Calculated properties

formula	symmetry	functional	result
BaMg2Sn4	Immm	r2SCAN	magnitude of the Mg quadrupole coupling constant 3.63 MHz; highest ν_NQR(Mg) 1.06 MHz
MgFeGaO4	Imma	HSE06	calculated E_g (direct) 4.05 eV; density 4.80 g/cm3; decomposition energy ΔE_d (compound minus competing phases) 38 meV/atom
monoclinic La2Ni2O5	C2/c	r2SCAN+U	E_form -2.6 eV/atom
LaFeN3	P-1	r2SCAN	mean Bader charge on lanthanum atoms 1.93 e; mean Bader charge on iron atoms 1.11 e; mean Bader charge on nitrogen atoms -1.02 e